Ni3AlO6 (space group P-3m1) / r2SCAN, with independent particles / k_film(248 nm): 1.34 / film refractive index at 248 nm: 1.83
Ti3Ta4W12Ru4Os4Sn3 (space group Amm2) / r2SCAN, with independent particles / k_film(248 nm): 2.87 / film refractive index at 248 nm: 2.84